DFT results

At the r²SCAN level, K4LiSn2N3 (space group P1) shows a volume per atom of 27.9 Å³ per atom.

At the r²SCAN level, YbPt₃B₂ (space group P6/mmm) (remark: doubtful: two programs disagree under PBEsol) shows a volume per atom of 13.8 Å³ per atom.